crystal, symmetry, functional, result
orthorhombic germanium(II) sulfide (GeS), Ama2, r2SCAN+rVV10, cell volume V 173.0 Å³; number of atoms in the cell 8
B2 zirconium cobalt, Pm-3m, MS2, cell volume V (2 atoms) 32.68 Å³